First-principles data

crystal & theory & remark & result \\
\hline
Aem2 Bi2TeO5(100) on I41/a BaWO4(001) & r²SCAN+rVV10 & - & work of separation 0.479 J/m²; shortest distance across 2.80 Å; interface dipole 0.0220 eV \\
rhombohedral Pd₂₀Te₇(011̄2) on an orthorhombic La₂TiO₅(100) substrate & r²SCAN+rVV10 & this method failed a lab check: work of separation & work of separation 1.16 J/m² \\
cubic AlSb(110) on a cubic InAs(110) substrate & r²SCAN+rVV10 & - & work of separation 1.52 J/m²; shortest distance across 2.45 Å; interface dipole 0.0537 eV \\
orthorhombic ZrSi₂(010) on a cubic VN(100) substrate & r²SCAN+rVV10 & - & work of separation 2.40 J/m²; shortest distance across 2.17 Å \\